Computed values

When ZrPdAl2 (P4/mmm) is calculated with r2SCAN meta-GGA, the Zr 4d partial density of states at the Fermi level per eV per Zr atom is 0.63, the Pd 4d partial density of states at the Fermi level per eV per Pd atom is 0.13 and the Al 3p partial density of states at the Fermi level per eV per Al atom is 0.18.